Calculated properties

Formula  Symmetry  Functional  Result
CuGaSTe  I2_12_12_1, orthorhombic  PBEsol  volume of the unit cell (Z = 4) 356.3 Å³
Bi2(SO3)3  P21/c  HSE06  volume of the conventional unit cell (Z = 4) 868.0 Å³; volume per atom 15.50 Å³
Zr8MoWGe6 (zirconium molybdenum tungsten germanide)  I-42m, tetragonal  PBEsol  volume of the conventional unit cell 576.0 Å³; number of formula units Z 2
ordered YSc0.5In0.5N2  Pmm2, orthorhombic  r2SCAN  unit cell volume (8 atoms) 107.1 Å³
cobalt disilicide  P-3m1, trigonal  PBE  unit-cell volume 37.11 Å³; number of formula units Z 1
intermetallic IrRh3  Pmmm, orthorhombic  PBEsol  volume of the unit cell (4 atoms) 54.52 Å³; volume per atom 13.63 Å³
intermetallic Nb2In  P2_1/m, monoclinic  HSE06  volume of the conventional unit cell 113.3 Å³; number of formula units Z 2; volume per atom 18.89 Å³
intermetallic YThPd2  Amm2, orthorhombic  r2SCAN  unit cell volume (Z = 2) 187.4 Å³; volume per atom 23.43 Å³
intermetallic Li6IrPt2  R-3m, rhombohedral  r2SCAN  cell volume (hexagonal axes, 27 atoms) 360.7 Å³
zinc aluminum selenide  I-42m, tetragonal  PBEsol  cell volume 327.9 Å³; number of formula units Z 2
MnInCrS4  Imma  r2SCAN  conventional cell volume (28 atoms) 567.0 Å³
Cu2Ag6Zn3Si2 (copper silver zinc silicide)  Cmmm, orthorhombic  r2SCAN  unit cell volume (26 atoms) 394.4 Å³
ordered Cs0.5K0.5Br  P4/mmm, tetragonal  PBEsol  unit cell volume 167.8 Å³; number of atoms in the cell 4
ordered MgS0.6Te0.4  Immm, orthorhombic  PBEsol  cell volume 413.7 Å³; number of atoms in the cell 20
CsHBr2  P4/mmm  PBEsol  unit cell volume 146.6 Å³; number of formula units Z 1
Y7Co2Te2 (yttrium cobalt telluride)  Imm2, orthorhombic  r2SCAN  conventional cell volume 590.9 Å³; number of atoms in the cell 22
Zr6MnSi2 (zirconium manganese silicide)  P-62m, hexagonal  r2SCAN  conventional cell volume (9 atoms) 178.0 Å³; volume per atom 19.78 Å³
Hg2Ta3Se6 (mercury tantalum selenide)  P3m1, trigonal  r2SCAN+rVV10  unit cell volume 255.1 Å³; number of atoms in the cell 11
CsRb5Br6 (cesium rubidium bromide)  C2/m, monoclinic  r2SCAN+rVV10  cell volume (Z = 2) 990.7 Å³
ordered Cd0.125Zn0.875O  P3m1, trigonal  MACE-MPA-0 (machine-learned potential)  unit cell volume (16 atoms) 206.7 Å³
Ba2SnIn  Cm  r2SCAN  cell volume V (8 atoms) 377.3 Å³; volume per atom 47.16 Å³
Mg7Mo8O30(O2)  C2  r2SCAN+U  cell volume (Z = 2) 1290 Å³
ZrMn2SiC  Cmcm, orthorhombic  r2SCAN  volume of the conventional unit cell 256.6 Å³; number of atoms in the cell 20
Y2PdAg  P4/mmm  LDA  cell volume (4 atoms) 84.57 Å³; volume per atom 21.14 Å³
indium oxybromide  I4/m, tetragonal  r2SCAN+rVV10  unit cell volume 492.2 Å³; number of formula units Z 8
In2GaPSb2  Cm, monoclinic  r2SCAN0+SOC  cell volume V 348.2 Å³; number of atoms in the cell 12
C40 vanadium disilicide  P6_422, hexagonal  MS2  cell volume 112.4 Å³; number of formula units Z 3
ZrTiGe  I4/mmm  PET-OMat-S (machine-learned potential)  cell volume V (Z = 4) 217.9 Å³; volume per atom 18.16 Å³
ordered Cd0.75Zn0.25Te0.75S0.25  Pmm2, orthorhombic  PET-OMat-S (machine-learned potential)  conventional cell volume (8 atoms) 253.8 Å³
VWO5  I4mm  r2SCAN  cell volume (14 atoms) 231.7 Å³; volume per atom 16.55 Å³
CsAgF3 (cesium silver fluoride)  I4/mcm, tetragonal  r2SCAN  volume of the conventional unit cell (Z = 4) 349.5 Å³
BeSiAs2  Pmn21  PBEsol0  unit cell volume 148.1 Å³; number of formula units Z 2